Calculated properties

compound  space group  functional  remark  result
HfLuN4Zr2  P2/m  PBEsol  -  conventional cell volume 95.30 Å³; number of formula units Z 1
AuIn3Zr2  R-3m  WC  -  conventional cell volume (hexagonal axes, 18 atoms) 372.1 Å³
Cu3GaO3  P1  r2SCAN  -  conventional cell volume 765.1 Å³; number of formula units Z 10
HfN3VZr  P3m1  PET-OMat-S (machine-learned potential)  not the ground state  conventional cell volume 65.78 Å³; number of atoms in the cell 6
As2MgNi2  Fmmm  PBEsol  -  conventional cell volume 305.4 Å³; number of atoms in the cell 20
In3Te4TlZr  P-1  MACE-MPA-0 (machine-learned potential)  -  conventional cell volume 598.3 Å³; number of formula units Z 2
Lu2SnTe  I-42d  r2SCAN  -  conventional cell volume (Z = 4) 631.6 Å³
GeO4Pt  Cmmm  r2SCAN+rVV10  -  conventional cell volume (Z = 2) 120.6 Å³